Simulation summary

1. potassium hexafluorotantalate(V) (KTaF6) in No. 225, temperature: 300: self-consistent phonons (a learned potential corrected by PBEsol, on DFT's structure as the potential relaxed it when warm) lowest static phonon frequency in the superlattice at 300 K (SCPH, PBEsol-corrected potential) 12 1/cm, static frequency of the softest cell-doubling phonon at 300 K (SCPH, PBEsol-corrected potential) 17 1/cm, static frequency of the lowest zone-centre optic mode at 300 K from SCPH using a potential corrected to PBEsol 17 1/cm, anharmonicity measure σ at 300 K (SCPH, PBEsol-corrected potential) 0.38, SCPH phonon free energy at 300 K using a machine-learned potential corrected to PBEsol -10.1 meV/atom, vibrational entropy at 300 K (SCPH, PBEsol-corrected ML potential) 256.8 J/(mol K)